DFT results

| formula | space group | system | theory | remark | result |
|---|---|---|---|---|---|
| quartz (SiO2) | No. 154 | F–Mg defect pair (F_i–Mg_Si) | hybrid DFT (HSE06) | Mg_Si–F_i(-1) can rearrange into a lower defect; Mg_Si–F_i can rearrange into a lower defect | net spin moment at charge -1 0 μB |
| beta-Si3N4 | P63/m | Mg on Si's site next to Mg on Si's site | hybrid DFT (HSE06) | the host may rearrange around Mg_Si–Mg_Si(0) | net spin moment at charge 0 2 μB |
| Si | - | Zn–Zn defect pair (Zn_Si–Zn_Si) | hybrid DFT (HSE06) | - | net spin moment at charge +1 1 μB; net spin moment at charge -1 1 μB; net spin moment at charge -2 0 μB |